Calculated properties

At the r2SCAN+rVV10 level, AlGePo in R-3m, No. 166 shows a conduction-band density of states effective mass of 0.06 m0, a minimum directional electron effective mass of 0.06 m0, a largest principal value of the conduction-band effective mass tensor of 0.13 m0, a splitting between the lowest and next conduction bands at the conduction band minimum of 0.96 eV, a hole DOS mass of 0.38 m0 and a smallest principal effective mass of holes of 0.09 m0. According to r2SCAN+rVV10, Li4(CN2)S in P4/mmm, No. 123 has a conduction-band density of states effective mass of 0.60 m0, a minimum directional electron effective mass of 0.56 m0, a largest principal value of the conduction-band effective mass tensor of 0.70 m0, a splitting between the lowest and next conduction bands at the conduction band minimum of 2.66 eV, a hole DOS mass of 2.51 m0 and a smallest principal effective mass of holes of 0.82 m0. According to DFT-r2SCAN, LiNbO2 in P63/mmc has a conduction-band density of states effective mass of 5.52 m0, a minimum directional electron effective mass of 2.08 m0, a largest principal value of the conduction-band effective mass tensor of 6.85 m0, a splitting between the lowest and next conduction bands at the conduction band minimum of 0.00 eV, a hole DOS mass of 0.81 m0 and a smallest principal effective mass of holes of 0.54 m0. At the r2SCAN+rVV10 level, Sr2NI in R-3m, No. 166 shows a conduction-band density of states effective mass of 1.24 m0, a minimum directional electron effective mass of 0.48 m0, a largest principal value of the conduction-band effective mass tensor of 0.57 m0, a splitting between the lowest and next conduction bands at the conduction band minimum of 1.33 eV, a hole DOS mass of 23.04 m0 and a smallest principal effective mass of holes of 7.50 m0. According to r2SCAN+rVV10, cotunnite-type PbBr2 in Pnma, No. 62 has a conduction-band density of states effective mass of 2.05 m0, a minimum directional electron effective mass of 0.51 m0, a largest principal value of the conduction-band effective mass tensor of 1.14 m0, a splitting between the lowest and next conduction bands at the conduction band minimum of 0.04 eV, a hole DOS mass of 7.67 m0 and a smallest principal effective mass of holes of 1.28 m0. According to DFT-r2SCAN, KFeSeS in C2/m, No. 12 has a conduction-band density of states effective mass of 7.683 m0, a minimum directional electron effective mass of 2.758 m0, a largest principal value of the conduction-band effective mass tensor of 21.159 m0, a splitting between the lowest and next conduction bands at the conduction band minimum of 0.03 eV, a hole DOS mass of 2.299 m0 and a smallest principal effective mass of holes of 0.824 m0. According to r2SCAN+rVV10, In2GaPS2 in P3m1 has a conduction-band density of states effective mass of 0.16 m0, a minimum directional electron effective mass of 0.12 m0, a largest principal value of the conduction-band effective mass tensor of 0.20 m0, a splitting between the lowest and next conduction bands at the conduction band minimum of 1.21 eV, a hole DOS mass of 1.02 m0 and a smallest principal effective mass of holes of 0.14 m0. At the r2SCAN+D4 level, Ac2CCl2 in R-3m, No. 166 shows a conduction-band density of states effective mass of 2.10 m0, a smallest vertical gap to the next band up among states near the conduction band edge of 2.30 eV, a minimum directional electron effective mass of 0.48 m0, a largest principal value of the conduction-band effective mass tensor of 4.42 m0, a splitting between the lowest and next conduction bands at the conduction band minimum of 2.78 eV and a hole DOS mass of 6.52 m0. According to DFT-r2SCAN, Zn2GaSbO6 in R3, No. 146 has a conduction-band density of states effective mass of 0.24 m0, a minimum directional electron effective mass of 0.25 m0, a largest principal value of the conduction-band effective mass tensor of 0.25 m0, a splitting between the lowest and next conduction bands at the conduction band minimum of 4.43 eV, a hole DOS mass of 7.05 m0 and a smallest principal effective mass of holes of 2.83 m0. According to r2SCAN+rVV10, příbramite (CuSbSe2) has a conduction-band density of states effective mass of 1.38 m0, a minimum directional electron effective mass of 0.35 m0, a largest principal value of the conduction-band effective mass tensor of 0.73 m0, a splitting between the lowest and next conduction bands at the conduction band minimum of 0.00 eV, a hole DOS mass of 3.12 m0 and a smallest principal effective mass of holes of 1.45 m0. At the DFT-r2SCAN level, mackinawite (FeS) in P4/nmm, No. 129 shows a conduction-band density of states effective mass of 3.535 m0, a minimum directional electron effective mass of 1.525 m0, a largest principal value of the conduction-band effective mass tensor of 2.905 m0, a splitting between the lowest and next conduction bands at the conduction band minimum of 0.38 eV, a hole DOS mass of 3.106 m0 and a smallest principal effective mass of holes of 1.227 m0. According to r2SCAN+rVV10, BaTi2SnO6 in R3m, No. 160 has a conduction-band density of states effective mass of 5.31 m0, a minimum directional electron effective mass of 2.03 m0, a largest principal value of the conduction-band effective mass tensor of 2.35 m0, a splitting between the lowest and next conduction bands at the conduction band minimum of 0.19 eV, a hole DOS mass of 7.55 m0 and a smallest principal effective mass of holes of 0.98 m0. At the r2SCAN+rVV10 level, NaNbN2 in R-3m shows a conduction-band density of states effective mass of 1.57 m0, a minimum directional electron effective mass of 0.56 m0, a largest principal value of the conduction-band effective mass tensor of 1.10 m0, a splitting between the lowest and next conduction bands at the conduction band minimum of 2.33 eV, a hole DOS mass of 1.39 m0 and a smallest principal effective mass of holes of 0.27 m0. According to DFT-r2SCAN, Tl4Nb2O7 in P-3m1, No. 164 has a conduction-band density of states effective mass of 0.76 m0, a minimum directional electron effective mass of 0.43 m0, a largest principal value of the conduction-band effective mass tensor of 0.63 m0, a splitting between the lowest and next conduction bands at the conduction band minimum of 1.15 eV, a hole DOS mass of 0.72 m0 and a smallest principal effective mass of holes of 0.65 m0. According to r2SCAN+D4, WMoSe4 in P-6m2, No. 187 has a conduction-band density of states effective mass of 2.31 m0, a smallest vertical gap to the next band up among states near the conduction band edge of 0.33 eV, a minimum directional electron effective mass of 0.58 m0, a largest principal value of the conduction-band effective mass tensor of 8.82 m0, a splitting between the lowest and next conduction bands at the conduction band minimum of 0.33 eV and a hole DOS mass of 1.60 m0. According to r2SCAN+D4, YGeTe3 in R-3, No. 148 has a conduction-band density of states effective mass of 2.80 m0, a smallest vertical gap to the next band up among states near the conduction band edge of 0.75 eV, a minimum directional electron effective mass of 0.42 m0, a splitting between the lowest and next conduction bands at the conduction band minimum of 0.85 eV, a hole DOS mass of 2.14 m0 and a minimum splitting between the top two valence bands near the VBM of 0.00 eV. According to DFT-r2SCAN, AgMgScBr6 in P312, No. 149 has a conduction-band density of states effective mass of 11.97 m0, a minimum directional electron effective mass of 3.12 m0, a splitting between the lowest and next conduction bands at the conduction band minimum of 0.15 eV, a valence-band density-of-states effective mass in r2SCAN of 6.57 m0, a smallest principal effective mass of holes of 1.45 m0 and a hole effective mass in the heaviest direction of 1.78 m0. At the DFT-r2SCAN level, Zn2GeSe4 in I-42m, No. 121 shows a conduction-band density of states effective mass of 0.94 m0, a minimum directional electron effective mass of 0.42 m0, a largest principal value of the conduction-band effective mass tensor of 0.74 m0, a splitting between the lowest and next conduction bands at the conduction band minimum of 1.32 eV, a valence-band density-of-states effective mass in r2SCAN of 4.52 m0 and a smallest principal effective mass of holes of 0.80 m0. According to DFT-r2SCAN, InNbO3 in R3m, No. 160 has a conduction-band density of states effective mass of 4.61 m0, a minimum directional electron effective mass of 1.62 m0, a largest principal value of the conduction-band effective mass tensor of 1.80 m0, a splitting between the lowest and next conduction bands at the conduction band minimum of 0.35 eV, a hole DOS mass of 1.81 m0 and a smallest principal effective mass of holes of 0.52 m0. At the r2SCAN+D4 level, HfSb2Se5 in P-3m1, No. 164 shows a conduction-band density of states effective mass of 2.24 m0, a smallest vertical gap to the next band up among states near the conduction band edge of 0.78 eV, a minimum directional electron effective mass of 0.45 m0, a largest principal value of the conduction-band effective mass tensor of 3.79 m0, a splitting between the lowest and next conduction bands at the conduction band minimum of 0.87 eV and a hole DOS mass of 1.21 m0. According to DFT-r2SCAN, petedunnite (CaZnSi2O6) in C2/c has a conduction-band density of states effective mass of 0.42 m0, a minimum directional electron effective mass of 0.41 m0, a largest principal value of the conduction-band effective mass tensor of 0.44 m0, a splitting between the lowest and next conduction bands at the conduction band minimum of 2.34 eV, a hole DOS mass of 5.53 m0 and a smallest principal effective mass of holes of 2.87 m0. At the DFT-r2SCAN level, Pb2In2IBr5 in P1, No. 1 shows a conduction-band density of states effective mass of 0.831 m0, a minimum directional electron effective mass of 0.448 m0, a largest principal value of the conduction-band effective mass tensor of 1.169 m0, a splitting between the lowest and next conduction bands at the conduction band minimum of 0.30 eV, a hole DOS mass of 1.612 m0 and a smallest principal effective mass of holes of 0.511 m0. At the DFT-r2SCAN level, BaZn2P2 in P-3m1, No. 164 shows a conduction-band density of states effective mass of 2.07 m0, a minimum directional electron effective mass of 0.34 m0, a largest principal value of the conduction-band effective mass tensor of 1.50 m0, a splitting between the lowest and next conduction bands at the conduction band minimum of 1.21 eV, a hole DOS mass of 0.80 m0 and a smallest principal effective mass of holes of 0.33 m0. At the r2SCAN+rVV10 level, HgIn2Se4 in I-4, No. 82 shows a conduction-band density of states effective mass of 0.12 m0, a minimum directional electron effective mass of 0.11 m0, a largest principal value of the conduction-band effective mass tensor of 0.16 m0, a splitting between the lowest and next conduction bands at the conduction band minimum of 1.89 eV, a hole DOS mass of 1.38 m0 and a smallest principal effective mass of holes of 0.61 m0. According to r2SCAN+rVV10, PbSbO2Br in Cmcm, No. 63 has a conduction-band density of states effective mass of 0.32 m0, a minimum directional electron effective mass of 0.26 m0, a largest principal value of the conduction-band effective mass tensor of 0.46 m0, a splitting between the lowest and next conduction bands at the conduction band minimum of 0.39 eV, a hole DOS mass of 4.37 m0 and a smallest principal effective mass of holes of 1.23 m0. At the DFT-r2SCAN level, Rb9Tl7V8O28 in P3m1, No. 156 shows a conduction-band density of states effective mass of 5.83 m0, a minimum directional electron effective mass of 1.70 m0, a splitting between the lowest and next conduction bands at the conduction band minimum of 0.00 eV, a hole DOS mass of 1.00 m0, a smallest principal effective mass of holes of 0.80 m0 and a hole effective mass in the heaviest direction of 1.87 m0. According to r2SCAN+rVV10, Cd3SnSe5 in P1, No. 1 has a conduction-band density of states effective mass of 0.13 m0, a minimum directional electron effective mass of 0.13 m0, a largest principal value of the conduction-band effective mass tensor of 0.16 m0, a splitting between the lowest and next conduction bands at the conduction band minimum of 2.44 eV, a hole DOS mass of 1.05 m0 and a smallest principal effective mass of holes of 0.26 m0. At the DFT-r2SCAN level, Y(OH)2Br in P2_1/m, No. 11 shows a conduction-band density of states effective mass of 1.28 m0, a minimum directional electron effective mass of 0.88 m0, a largest principal value of the conduction-band effective mass tensor of 2.51 m0, a splitting between the lowest and next conduction bands at the conduction band minimum of 0.77 eV, a hole DOS mass of 2.56 m0 and a smallest principal effective mass of holes of 0.69 m0. According to r2SCAN+rVV10, Zr2Ir2SbAs in P-4m2, No. 115 has a conduction-band density of states effective mass of 0.23 m0, a minimum directional electron effective mass of 0.23 m0, a largest principal value of the conduction-band effective mass tensor of 0.30 m0, a splitting between the lowest and next conduction bands at the conduction band minimum of 0.56 eV, a hole DOS mass of 1.80 m0 and a smallest principal effective mass of holes of 0.56 m0. At the r2SCAN+rVV10 level, Ga3Te4Cl in Cm, No. 8 shows a conduction-band density of states effective mass of 0.55 m0, a minimum directional electron effective mass of 0.18 m0, a largest principal value of the conduction-band effective mass tensor of 0.90 m0, a splitting between the lowest and next conduction bands at the conduction band minimum of 0.70 eV, a hole DOS mass of 1.40 m0 and a smallest principal effective mass of holes of 0.25 m0. According to r2SCAN+rVV10, Tl3NbS4 in I-43m has a conduction-band density of states effective mass of 5.89 m0, a minimum directional electron effective mass of 1.71 m0, a largest principal value of the conduction-band effective mass tensor of 1.71 m0, a splitting between the lowest and next conduction bands at the conduction band minimum of 0.08 eV, a hole DOS mass of 3.50 m0 and a smallest principal effective mass of holes of 0.95 m0. At the r2SCAN+rVV10 level, TlIn3I4 in Pmm2 shows a conduction-band density of states effective mass of 0.44 m0, a minimum directional electron effective mass of 0.19 m0, a largest principal value of the conduction-band effective mass tensor of 0.52 m0, a splitting between the lowest and next conduction bands at the conduction band minimum of 0.79 eV, a hole DOS mass of 0.58 m0 and a smallest principal effective mass of holes of 0.15 m0.